Computed values

When the Ta-Au-Al compound Ta2AuAl (Cmm2, no. 35) is calculated with optB88-vdW, the electronic density of states near the Fermi level (within about 0.2 eV) is 0.525 states/eV per atom and the average vF is 3.976 10⁵ m/s. When Sc2GaGe2 (Immm) is calculated with r2SCAN meta-GGA, the volume is 19 A^3/atom. When barium palladium indium boride (Ba2Pd6InB) (R-3m, no. 166) is calculated with r2SCAN meta-GGA, the imaginary part of the dielectric constant due to interband transitions at 3 eV is 8.7 and the imaginary part of the dielectric constant due to interband transitions at 5 eV is 5.0. When lithium iron scandium oxide (Li2FeScO4) (Imma, no. 74) is calculated with r²SCAN+U, the electron mass parallel to the a-axis is 0.79 m₀ and the electron effective mass along b is 5.5 m₀. We ran r2SCAN meta-GGA on HfTi2Al3 (Cmmm) and found that its Ti–Ti nearest-neighbor distance is 2.78 Å, its Al–Al nearest-neighbor distance is 2.83 Å, its nearest-neighbour Ti–Al distance is 2.83 Å and its nearest-neighbour Hf–Al distance is 2.89 Å. We ran HSE06 with spin–orbit coupling on AgCuHgGeS4 (I-4, no. 82) and found that its intrinsic Seebeck coefficient at 600 K is -584 μV/K and its intrinsic Seebeck coefficient at 900 K is -375 μV/K. When Ga3AlPN3 (Pm, no. 6) is calculated with r2SCAN meta-GGA, the cell length a is 5.426 Å, the cell parameter along the b axis is 3.321 Å, the unit cell dimension c is 5.804 Å, the calculated density is 4.908 g/cc, the average nearest-neighbor distance is 1.993 Å and the ∠(a, c) of the conventional cell is 90.39 °. We ran r2SCAN meta-GGA on hafnium zirconium palladium phosphide (HfZr2Pd4P4) (Pm, no. 6) and found that its phosphorus 3p occupation number per atom is 3.8 and its phosphorus 3p band centre (filled states only, Fermi level at zero) is -4.31 eV. When Ra2FeSbO6 (Fm-3m, no. 225) is calculated with r²SCAN+U, the absolute local spin moment on Fe including SOC is 4.03 μ_B. We ran r2SCAN meta-GGA on the Ag-Ga compound Ag2Ga3 (Fdd2, no. 43) and found that its silver 4d occupation number per atom is 9.7, its silver 4d band centre (filled states only, Fermi level at zero) is -5.45 eV, its gallium 4s occupation number per atom is 1.3, its gallium 4s band centre (filled states only, Fermi level at zero) is -6.09 eV, its gallium 4p occupation number per atom is 2.1 and its gallium 4p band centre (filled states only, Fermi level at zero) is -3.92 eV. When Te2SO7 (Pmn2_1, no. 31) is calculated with r²SCAN+rVV10, the calculated electronic band gap Eg in the nonpolar reference state is 1.18 eV. When bismuth scandium oxide (Bi3ScO6) (P2_1/c, no. 14) is calculated with r2SCAN meta-GGA, the electron Fröhlich coupling constant is 2.01, the binding energy of the electron polaron is 98 meV, the electron effective mass including polaronic renormalisation is 0.81 m₀, the hole Fröhlich coupling constant is 2.80, the binding energy E_pol of a hole polaron is 138 meV and the hole polaron effective mass is 1.9 m₀. We ran r2SCAN meta-GGA on yttrium nickel germanide (Y12Ni6Ge) (Im-3, no. 204) and found that its mean Ni spin magnetic moment including the spin polarization it induces is 0.26 μ_B. We ran r²SCAN+rVV10 on ZnC4N2S4O8F12 (P2_1/c, no. 14) and found that its rigidity modulus is 10.7 GPa, its elastic modulus is 26.2 GPa, its negative ratio of transverse to axial strain is 0.22, its calculated density is 2.72 g/cc, its bulk modulus is 15.4 GPa and its elastic anisotropy (universal index) is 0.68. When the Nb-Au-Al compound Nb12AuAl3 (Pmmm, no. 47) is calculated with r2SCAN meta-GGA, the CIELAB lightness L* is 82, the CIELAB a* is 3, the CIELAB b* (+ yellow, − blue) is 4 and the CIELAB chroma C* is 4. When hole-type charge carriers in silver cadmium iodide (Ag2CdI4) (I-42m, no. 121) is calculated with HSE06 with spin–orbit coupling, the S (300 K, doping 1e+18 cm⁻³) is 501 μV/K, the S (300 K, doping 1e+19 cm⁻³) is 311 μV/K, the S (300 K, doping 1e+20 cm⁻³) is 153 μV/K and the S (300 K, doping 1e+21 cm⁻³) is 46 μV/K. When NaCrP2S6 (P2_1/c, no. 14) is calculated with r2SCAN meta-GGA, the net magnetic moment μ is 0.0 μ_B/atom. When LaZrNi2As2 (P-3m1) is calculated with r2SCAN meta-GGA, the ρλ along the worst axis is 25.4 ×10⁻¹⁶ Ω m². When the Pd-Ag-Zn compound Pd3Ag2Zn (P4/mmm, no. 123) (spin-orbit: if heavy) is calculated with phonons alone in r²SCAN, at 300 K, the r2SCAN electron-phonon resistivity at 300 K, SOC-corrected where applicable is 2.66 micro-ohm cm and the r2SCAN electron mean free path at 300 K, including any spin-orbit correction is 47.2 nm. When C4H8Cl4O2Te (Cmcm, no. 63) is calculated with r²SCAN+rVV10 shifted to the HSE06 gap, the refractive index na at 589 nm is 2.05, the refractive index at 589 nm for light polarized along b is 1.83 and the real part of the refractive index for E ∥ c at 589 nm is 1.94. We ran r2SCAN meta-GGA on the Ta-W compound TaW3 (P4/mmm, no. 123) and found that its electronic density of states near the Fermi level (within about 0.4 eV) is 0.381 states/eV per atom. We ran r²SCAN+U on chromium tin oxide (CrSn2O5) (P-1, no. 2) and found that its calculated band gap Eg is 0.0 eV. We ran r²SCAN+rVV10 on K2Tl2Te2Se (C2/m, no. 12) and found that its ħω_p is 0.73 eV, its root-mean-square Fermi velocity is 4.17 ×10⁵ m/s, its bulk resistivity × electron mean free path is 461 ×10⁻¹⁶ Ω m², its minimum plasma energy ħω_p is 0.21 eV, its maximum plasma frequency is 1.19 eV and its product of bulk resistivity and mean free path (ρ0λ) along the optimal axis is 191 ×10⁻¹⁶ Ω m². We ran r2SCAN meta-GGA on ordered SrScIn0.75Ga0.25 (I4mm, no. 107) (+2% uniaxial strain along [110], other dimensions held) (remark: without LO-TO splitting) and found that its maximum zone-center phonon frequency (no LO-TO splitting) is 227 1/cm.